{"formula": "Au3BiTe4", "sg": "C2/m", "xc": "PET-OMAD-S (machine-learned potential)", "cell volume V (16 atoms) [Å³]": 418.1, "volume per atom [Å³]": 26.13}
{"formula": "BaCuGe2", "sg": "R-3m", "xc": "MACE-MPA-0 (machine-learned potential)", "volume of the unit cell (hexagonal axes) [Å³]": 283.2, "number of formula units Z": 3, "volume per atom [Å³]": 23.60}
{"formula": "Ca₂CdSn", "sg": "Fm-3m, cubic", "xc": "DFT (PBEsol)", "cell volume V (Z = 4) [Å³]": 428.3, "volume per atom [Å³]": 26.77}
{"formula": "CdMgTe₂", "sg": "R3m, rhombohedral", "xc": "PET-OMat-S (machine-learned potential)", "unit cell volume (hexagonal axes) [Å³]": 425.1, "number of formula units Z": 3}